DD-r²SCANH run on ordered Ga0.5Al0.5N in Cm, no. 8, +2.25% uniaxial strain along [100] finished: computed Eg = 4.87 eV
DFT-r2SCAN run on Mg2ZnPb3Se3Te3 in P31m, no. 157 finished: mean atomic volume = 31.1 Å³/atom
r²SCAN+rVV10 shifted to the HSE06 gap run on C10H4Br4N2 in P-1, no. 2 finished: 589 nm refractive index along an indicatrix axis inclined at 42° to b = 1.85, n (λ = 589 nm, E at 40° to c) = 1.90, principal refractive index at 589 nm (45° from a) = 1.99
r²SCAN+rVV10 run on C16H8Cl2CuN2O4 in P21, no. 4 finished: N 2p orbital occupancy per atom = 3.4, band center ε_2p − E_VBM of occupied N states = -5.52 eV, H 1s orbital occupancy per atom = 0.6, band center ε_1s − E_VBM of occupied H states = -6.42 eV, Cu 3d orbital occupancy per atom = 9.2, band center ε_3d − E_VBM of occupied Cu states = -2.92 eV
DFT-r2SCAN run on Sc2NSe in R-3m, no. 166 finished: interband ε2 at 3 eV = 4.6, interband ε2 at 5 eV = 9.5
DFT-r2SCAN run on LaInOSe2 in Aem2, no. 39 finished: powder SHG coefficient = 6.73 pm/V, maximum second-order NLO coefficient d for co-polarized fundamental and SH waves = 10.1 pm/V, nonlinear optical Miller delta δM = 0.027 pm/V
r²SCAN+rVV10 run on AgMn2Te4 in Fd-3m, no. 227 finished: silver 4d density of states at the Fermi energy per eV per silver atom = 0.11, manganese 3d density of states at the Fermi energy per eV per manganese atom = 0.24, tellurium 5s density of states at the Fermi energy per eV per tellurium atom = 0.014, tellurium 5p density of states at the Fermi energy per eV per tellurium atom = 0.55
r²SCAN+rVV10 run on WOTe7Br5 in Pcca, no. 54 finished: energy above the ground-state hull = 4 meV per atom, cohesive energy = 3.05 eV/atom, theoretical density = 5.63 g/cm3, formation energy E_f calculated with spin–orbit coupling (SOC) = -0.461 eV/atom
DFT-r2SCAN run on ScZrAl in P4/nmm finished: optical reflectivity R at 450 nm = 49 %, optical reflectivity R at 550 nm = 53 %, optical reflectivity R at 633 nm = 55 %, optical reflectivity R at 650 nm = 55 %
r²SCAN+rVV10 run on Im-3m Na(100) on Fm-3m PrN(100) finished: shortest nearest-neighbor distance across the interface = 2.55 Å, interfacial dipole energy = -0.03 eV
DFT-HSE06 run on BaAgCmTe3 in Cmcm, no. 63 finished: computed Eg = 1.43 eV
DFT-r2SCAN run on YZrRh2 in P4/mmm finished: ε′(633 nm) = -2.0, imaginary permittivity ε″ at 633 nm = 12
DFT-r2SCAN run on Mg3MoN4 in Pmn21, no. 31 finished: c-axis hole mass mh,c = 1.7 m_0, hole mass along the a-axis = 2.6 m_0, mh* along b = 3.0 m_0
r²SCAN+rVV10 with HSE06 band edges run on CdZnTe2(100) [zincblende (110)]/ScAlN2(100) [wurtzite (11-20)] interface finished: valence band offset (film relative to the substrate) = 0.49 eV, conduction band offset (film relative to the substrate) = -2.19 eV
rVV10 run on In3GaSe3S in Cm, +1.5% uniaxial strain along [001] finished: ΔE vs. the undeformed cell = 1.091 meV per atom, σ_uniaxial (tensile > 0) = 0.818 GPa
DFT-HSE06 run on Cu3AsTe4 in I-42m, no. 121 finished: near-Fermi-level density of states (DOS, window half-width ≈ 0.2 eV) = 0.071 states/eV per atom
DFT-r2SCAN run on HfZr3N in Pmn21 finished: mean atomic volume = 19.2 Å³/atom
r²SCAN with HSE06 band edges run on Pr2(HPO3)3·H2O in P21/c, no. 14, Zr at the Pr position (Zr_Pr), site 4e at 0.09 0.21 0.46, in equilibrium with the phases into which the crystal would decompose finished: formation energy E_f of the defect with charge +1 for a Fermi level at the top of the valence band = -2.59 eV, formation energy E_f of the defect with charge 0 for a Fermi level at the top of the valence band = 2.48 eV, formation energy E_f of the defect with charge -1 for a Fermi level at the top of the valence band = 9.02 eV
PET-OMat-S (machine-learned potential) run on Rh2In3 in P-3m1, -1.6% uniaxial strain along [0001] finished: softest optical mode frequency at q = 0 (negative if unstable) = 101.1 cm^-1
HISS+SOC run on BaGa2Ge2 in I4/mmm, no. 139 finished: computed Eg = 0.00 eV
DFT-PBEsol run on TiIr3 in P63/mmc, no. 194 finished: near-Fermi-level density of states (DOS, window half-width ≈ 0.2 eV) = 0.867 states/eV per atom, Voigt–Reuss–Hill shear modulus = 173.8 GPa, modulus of elasticity (Hill average) = 441.5 GPa, C11 = 574.7 GPa, C12 = 189.0 GPa, C13 = 186.1 GPa
DD-RSH-CAM run on zinc-blende InP in F-43m, no. 216, Pt interstitial (Pt_i) (remark: further charges may be stable) finished: zero-phonon line for electron capture in charge state +1 = 0.97 eV, reorganization energy for electron capture by the q = +1 defect = 0.19 eV, mean phonon energy of the q → q − 1 electron-capture transition with q = +1 = 26 meV, lower limit on the Huang–Rhys factor for electron capture by a center of charge +1 = 7.4, classical nonradiative multiphonon (NMP) barrier for electron capture in charge state +1 = 0.77 eV, peak photon energy emitted if electron capture by the +1 charge state is radiative = 0.77 eV
DFT-r2SCAN run on Au5GaSn in P4/mmm finished: density of states at the Fermi energy including spin-orbit interaction = 0.36 per eV per atom
DFT-HSE06 run on Ba2CrNbO6 in P63/mmc, (10-10) surface, ending in half a plane of O over Ba3Nb2O2, from the bulk band edges finished: surface ionization potential (IP) = 6.12 eV
DFT-r2SCAN run on Zr12InAl3 in P4/mmm finished: principal component of the electric field gradient at the indium site = 1.46 ×10²¹ V/m², ηQ(In) = 0.00, absolute value of eQV_zz/h at the indium nucleus = 27.2 MHz, highest In NQR frequency = 4.53 MHz
DFT-r2SCAN run on Cu2MnSe4 in Imma finished: max. atomic moment = 3.31 Bohr magnetons, saturation magnetisation μ_0M_s = 0.23 T, unsigned degree of spin polarisation at EF = 29 %, E(lowest non-FM order) − E(FM) = 17 meV per magnetic atom
HSE06+SOC run on Sb2O2(SO4) in P21212, no. 18, conduction electrons finished: peak τ-scaled power factor σS²/τ at 300 K under the constraint abs(S) ≥ 100 μV K⁻¹ = 13 ×10¹⁰ W/(m K² s)
DFT-r2SCAN run on ZrTi4Cu in P4/mmm, no. 123 finished: interband ε2 at 3 eV = 15, interband ε2 at 5 eV = 7.9
DFT-PBEsol run on KAgZnS2 in P2/c, no. 13 (remark: doubtful: it relaxed to a cell whose proportions differ from the given one's by over 8%; without LO-TO splitting) finished: highest Γ-point phonon frequency = 328 cm^-1
DFT-r2SCAN run on orthorhombic TmVO3 finished: theoretical density = 8.17 g/cm3
r²SCAN+rVV10 run on Ti2MoS5Se in P3m1, no. 156 finished: softest optical mode frequency at q = 0 (negative if unstable) = 30.40 cm^-1
r²SCAN with HSE06 band edges run on BaZnP2O7 in P-1, no. 2, missing O atom (v_O), site 2i at 0.07 0.89 0.3, in the growth that favours it most finished: formation energy E_f of the defect with charge +2 for a Fermi level at the top of the valence band = -4.53 eV, formation energy E_f of the defect with charge +1 for a Fermi level at the top of the valence band = -0.72 eV, formation energy E_f of the defect with charge 0 for a Fermi level at the top of the valence band = 1.42 eV, formation energy E_f of the defect with charge -1 for a Fermi level at the top of the valence band = 7.59 eV, formation energy E_f of the defect with charge -2 for a Fermi level at the top of the valence band = 13.91 eV